{"formula": "monoclinic CoIrGeSi₃", "sg": "Cm, monoclinic", "xc": "SOGGA", "unit cell volume (12 atoms) [Å³]": 170.3, "volume per atom [Å³]": 14.19}
{"formula": "orthorhombic La₃Mg₇In₄", "sg": "Immm, orthorhombic", "xc": "DFT-r2SCAN", "unit cell volume (28 atoms) [Å³]": 743.7}
{"formula": "anti-Ruddlesden–Popper Ca₄As₂O", "sg": "I4/mmm, tetragonal", "xc": "PET-MAD-S 1.6 (machine-learned potential)", "unit cell volume (14 atoms) [Å³]": 316.0}
{"formula": "Mg4La4BiP3O2", "sg": "Amm2", "xc": "DFT-r2SCAN", "unit cell volume (28 atoms) [Å³]": 579.6}
{"formula": "PbCdZn2Se4", "sg": "I-4", "xc": "MACE-MPA-0+D3(BJ) (machine-learned potential)", "unit cell volume (16 atoms) [Å³]": 445.3}
{"formula": "triclinic CuRe₂(NH₃)₄O₈", "sg": "P1̄, triclinic", "xc": "r2SCAN+rVV10", "unit cell volume [Å³]": 273.8, "number of atoms in the cell": 27}
{"formula": "monoclinic MgIn₂GeN₄", "sg": "Pc, monoclinic", "xc": "HSE06+D3", "unit cell volume (16 atoms) [Å³]": 209.8, "volume per atom [Å³]": 13.11}
{"formula": "Nb2Ru3Pt3", "sg": "Pmmm", "xc": "DFT-r2SCAN", "unit cell volume [Å³]": 119.4, "number of formula units Z": 1}
{"formula": "cubic Li₄ScAl₃", "sg": "Im3̄m, cubic", "xc": "DFT-r2SCAN", "unit cell volume (16 atoms) [Å³]": 267.5}
{"formula": "ZrSnS2Se2", "sg": "P3m1", "xc": "PET-MAD-S 1.6+D3(BJ) (machine-learned potential)", "unit cell volume (Z = 1) [Å³]": 145.8, "volume per atom [Å³]": 24.31}
{"formula": "monoclinic Ag₂₄P₇NSe₃₂", "sg": "Cm, monoclinic", "xc": "r2SCANh", "unit cell volume [Å³]": 3089, "number of atoms in the cell": 128}
{"formula": "orthorhombic TiTe₃Se", "sg": "Ama2, orthorhombic", "xc": "SevenNet-l3i5 (machine-learned potential)", "unit cell volume [Å³]": 588.0, "number of formula units Z": 4, "volume per atom [Å³]": 29.40}
{"formula": "RbMnScF6", "sg": "P312", "xc": "r2SCAN+U", "unit cell volume [Å³]": 161.5, "number of atoms in the cell": 9, "volume per atom [Å³]": 17.94}
{"formula": "monoclinic Nb₄Co₃Ir", "sg": "Pm, monoclinic", "xc": "DFT-PBEsol", "remark": "doubtful: it relaxed to a cell whose proportions differ from the given one's by over 8%", "unit cell volume (Z = 1) [Å³]": 115.3}
{"formula": "rhombohedral Al₄NAs₃", "sg": "R3m, rhombohedral", "xc": "DFT-PBEsol", "unit cell volume (hexagonal axes, Z = 3) [Å³]": 476.1, "volume per atom [Å³]": 19.84}
{"formula": "monoclinic W₂AlInO₈", "sg": "Cm, monoclinic", "xc": "PET-OMat-S (machine-learned potential)", "remark": "doubtful", "unit cell volume [Å³]": 277.2, "number of formula units Z": 2}